Calculated properties

- Rb2PtSe2 [Immm]: r2SCAN volume of the unit cell (Z = 2) 295.0 Å³, volume per atom 29.50 Å³